| Crystal | Space group | Functional | Mass per unit volume [g/cm^3] | Energy above the convex hull of competing phases [meV atom⁻¹] | Cohesive energy of the solid [eV/atom] | Electronic density of states at the Fermi level N(EF) [per eV per atom] |
|---|---|---|---|---|---|---|
| ScNi4P2 | P42/mnm | r2SCAN | 6.74 | -53 | 5.06 | 0.68 |